Computed values

Within r2SCAN meta-GGA, Ag$_6$SnBi (space group P$\bar{6}$m2) is found to have a Fermi-level DOS including spin-orbit effects of 0.28 per eV per atom.